Simulation summary

PBE predicts that TmNi₁₀Ge₂ (space group #129) has a conventional cell volume (Z = 2) of 320.6 Å³.